{"formula": "Pd2Ba2Se3S", "sg": "No. 6", "xc": "PET-OMat-S+D3(BJ) (machine-learned potential)", "volume of the conventional unit cell [Å³]": 217.1, "number of atoms in the cell": 8, "volume per atom [Å³]": 27.14}
{"formula": "Al2GaInN4", "sg": "No. 6", "xc": "SevenNet-0 (machine-learned potential)", "volume of the conventional unit cell [Å³]": 97.62, "number of atoms in the cell": 8}
{"formula": "gadolinium aluminate perovskite", "xc": "HSE06 hybrid DFT", "cell volume [Å³]": 207.0, "number of formula units Z": 4, "volume per atom [Å³]": 10.35}
{"formula": "lithium magnesium nitride", "sg": "No. 62", "xc": "GGA-PBEsol", "unit cell volume (Z = 4) [Å³]": 124.2, "volume per atom [Å³]": 10.35}